Calculated properties

crystal & symmetry & system & functional & result \\
\hline
SrCu2O4 & I41/a & F on O's site & r²SCAN with HSE06 band edges & ε(0/+) − Ev 1.55 eV; Ec − ε(0/+) 0.76 eV \\
SrRh & P63/mmc & - & r2SCAN & G-modulus 24.9 GPa; modulus of elasticity 65.4 GPa; Poisson's coefficient ν 0.31; ρ_calc 5.79 g/cm3; bulk modulus 55.3 GPa; universal anisotropy factor AU 1.5 \\
fcc platinum & - & biaxial ε∥ = +0.75%, (111) plane & LDA (VWN) & basal-plane ρλ 3.666 10⁻¹⁶ Ω m²; ρ0 × λ (∥ c) 3.277 10⁻¹⁶ Ω m² \\
C20H24N8O6S6 & P-1, #2 & - & HSE06 & computed minimum direct band gap 0.87 eV; computed energy gap including spin-orbit interaction 0.84 eV \\